DFT results

Q: What does r2SCAN+D3(BJ) give for monoclinic Br in C2/m?
A: The unit-cell volume (4 atoms) is 135.1 Å³.

Task: estimate the PBEsol result for rhombohedral CsHgAs3O6 in R3.
Answer: unit-cell volume (hexagonal axes) 658.8 Å³ and number of formula units Z 3

Task: estimate the r2SCAN+D3(BJ)-ATM result for monoclinic Ga2AlNAs2 in Cm.
Answer: unit-cell volume (12 atoms) 223.9 Å³

Q: What does r2SCAN give for hexagonal ScCd2 in P6/mmm?
A: The unit-cell volume is 64.76 Å³ and the number of formula units Z is 1.

Q: What does MACE-MPA-0 (machine-learned potential) give for tetragonal TiCr2Pd9 in P4/mmm?
A: The unit-cell volume (12 atoms) is 182.4 Å³ and the volume per atom is 15.20 Å³.

Q: What does r2SCAN give for orthorhombic Y3Sn7 in Cmmm?
A: The unit-cell volume is 521.1 Å³, the number of atoms in the cell is 20 and the volume per atom is 26.06 Å³.

Task: estimate the r2SCAN+rVV10 result for orthorhombic Sc3Se4 in Cmmm.
Answer: unit-cell volume (Z = 2) 314.0 Å³

Task: estimate the rev-vdW-DF2 result for B2 NiGa in Pm-3m.
Answer: unit-cell volume (2 atoms) 24.46 Å³ and volume per atom 12.23 Å³

Task: estimate the MACE-MPA-0 (machine-learned potential) result for tetragonal PbSn4S5 in I4/mmm.
Answer: unit-cell volume (20 atoms) 510.9 Å³

Task: estimate the SevenNet-0 (machine-learned potential) result for Ca2LaGeP in P4mm (remark: doubtful: it relaxed to a cell whose proportions differ from the given one's by over 8%).
Answer: unit-cell volume 165.1 Å³ and number of atoms in the cell 5

Q: What does PET-OMAD-S+D3(BJ) (machine-learned potential) give for monoclinic Hf2ZrSnS8 in Pm?
A: The unit-cell volume (Z = 1) is 247.4 Å³ and the volume per atom is 20.62 Å³.

Task: estimate the PET-OMat-S (machine-learned potential) result for orthorhombic BaSrPbF6 in Imm2.
Answer: unit-cell volume 332.0 Å³, number of atoms in the cell 18 and volume per atom 18.44 Å³